Computed values

| Crystal | Space group | Functional | Result |
|---|---|---|---|
| NbMn$_2$ | Fd$\bar{3}$m, cubic | r2SCAN meta-GGA | reflectance at 450 nm 54 %; reflectance at 550 nm 57 %; reflectance at 633 nm 59 %; reflectance at 650 nm 60 % |
| Fe12GaSi3 | R-3m | r2SCAN+SOC | magnetic anisotropy energy density 0.31 MJ/m³; magnetic anisotropy ΔE 0.030 meV per magnetic atom; magnetocrystalline anisotropy field μ₀H_A 0.45 T; magnetic hardness parameter κ 0.36; upper limit of the energy product 468 kJ/m³; spin magnetization 1.76 T |